Crystal & Symmetry & Method & Elastic constant C$_{11}$ [GPa] & Elastic constant C$_{12}$ [GPa] & Elastic constant C$_{13}$ [GPa] & Elastic constant C$_{22}$ [GPa] & Elastic constant C$_{23}$ [GPa] & Elastic constant C$_{33}$ [GPa] \\
\hline
Mn$_{3}$Cr$_{3}$O$_{8}$ & C2/m, No. 12 & r2SCAN+U & 273 & 139 & 132 & 269 & 126 & 288 \\